Calculated properties

GaPdV (#194) was studied in rMS-RPBEl (remark: not the ground state; doubtful), where its unit cell volume equals 85.27 Å³, its number of formula units Z equals 2 and its volume per atom equals 14.21 Å³.

Within r2SCAN meta-GGA, Ba₃O₅ (#139) is found to have a cell volume (16 atoms) of 289.9 Å³.

Within AM05, Mo₅W (#164) is found to have a cell volume V (6 atoms) of 91.97 Å³.

Within HSE06+D3, Ir₄SeS₃F₄ (#160) is found to have a unit cell volume (hexagonal axes, 36 atoms) of 590.4 Å³.